Compound  Symmetry  Functional  Result
trigonal Pd2AuSn2  P-3m1  r²SCAN  cell volume V 98.85 Å³; number of atoms in the cell 5; volume per atom 19.77 Å³
double perovskite NaBa2ReO6  -  LAK  unit cell volume 589.7 Å³; number of formula units Z 4
CaSc4Ga5  P4/mmm  r2SCAN+D3(BJ)-ATM+SOC  unit cell volume 193.2 Å³; number of formula units Z 1
Ba2CuO3  Immm  r2SCAN+U  unit-cell volume 204.6 Å³; number of formula units Z 2; volume per atom 17.05 Å³
orthorhombic Al3P2Sb  Imm2  PBE+D3(BJ)  unit-cell volume (Z = 2) 274.9 Å³
orthorhombic SrZnSnSe4  Ama2  r2SCAN+rVV10  cell volume 782.9 Å³; number of formula units Z 4
tetragonal TiAg3  P4/nmm  r²SCAN  unit cell volume (Z = 2) 137.8 Å³; volume per atom 17.22 Å³
Zr3Si5  P-62m  DFT-LDA  unit cell volume 128.3 Å³; number of formula units Z 1